Computed values

Formula; Symmetry; Method; Remark; Result
Ge2O3(SO4); Pmn21; r²SCAN and r²SCAN+rVV10; -; "electronic permittivity 2.57; ionic permittivity 2.55; refractive index 1.60; birefringence 0.075; reflectance below the gap 0.054; electronic polarisability 11.5 Å³ per formula unit"
Ca2TeO5; C2/c; HSE06 hybrid DFT; -; "electronic permittivity 3.30; refractive index 1.82; birefringence 0.031; reflectance below the gap 0.084; electronic polarisability 11.0 Å³ per formula unit"
KIO4; I41/a; DFT-LDA; -; electronic permittivity 3.10
Ag4(SO4)Te; P213; r2SCAN meta-GGA; -; "electronic permittivity 6.35; ionic permittivity 5.18; refractive index 2.52; birefringence 0.000; reflectance below the gap 0.186; electronic polarisability 25.5 Å³ per formula unit"
LaAg5S4; C2/m; r2SCAN meta-GGA; has imaginary modes; "electronic permittivity 8.23; refractive index 2.87; birefringence 0.202; reflectance below the gap 0.233; electronic polarisability 37.5 Å³ per formula unit; highest polar longitudinal frequency 293 cm-1"
Ba3GdInS6; R-3c; r²SCAN+rVV10 and HSE06; -; "electronic permittivity 5.27; ionic permittivity 9.32; refractive index 2.30; birefringence 0.116; reflectance below the gap 0.155; electronic polarisability 41.1 Å³ per formula unit"
LiAsF6·3H2O; P63mc; r²SCAN and r²SCAN+rVV10; -; "electronic permittivity 2.01; ionic permittivity 3.89; refractive index 1.42; birefringence 0.024; reflectance below the gap 0.030; electronic polarisability 9.43 Å³ per formula unit"
mullite-type GdMn2O5; -; HSE06 hybrid DFT; -; "electronic permittivity 5.34; refractive index 2.31; birefringence 0.300; reflectance below the gap 0.157; electronic polarisability 12.7 Å³ per formula unit"
NaPb2IO6; P21/c; HSE06 hybrid DFT; -; "electronic permittivity 4.26; refractive index 2.06; birefringence 0.083; reflectance below the gap 0.121; electronic polarisability 17.5 Å³ per formula unit"
La3NTe3; C2/m; HSE06 hybrid DFT; -; "electronic permittivity 7.79; refractive index 2.79; birefringence 0.116; reflectance below the gap 0.223; electronic polarisability 36.5 Å³ per formula unit"
AgPO4; C2/c; r2SCAN meta-GGA; -; "electronic permittivity 5.33; ionic permittivity 2.61; refractive index 2.31; birefringence 0.339; reflectance below the gap 0.157; electronic polarisability 11.6 Å³ per formula unit"
WMoTe4; Cmm2; r²SCAN and r²SCAN+rVV10; -; "electronic permittivity 14.3; ionic permittivity 0.87; refractive index 3.78; birefringence 1.499; reflectance below the gap 0.339; electronic polarisability 30.8 Å³ per formula unit"